Computed values

At the r2SCAN+U level, MnO4Yb (I41/amd) shows a theoretical width of the forbidden gap in the insulating spin sub-band of 3.12 eV.
At the revTPSS level, SnSi5 (P3m1) shows a V/N of 22.3 Å³/atom.